First-principles data

Ca6ZrS8 (space group Fm-3m), calculated at 300 K by r²SCAN -> cutoff frequency for 50% of the phonon heat transport in 100 nm grains 93 1/cm, cutoff frequency for 90% of the phonon heat transport in 100 nm grains 217 1/cm